Calculated properties

compound, symmetry, functional, shear modulus [GPa], Young's modulus of elasticity [GPa]
NiPdSi2, P21/m, DFT (r2SCAN), 74, 193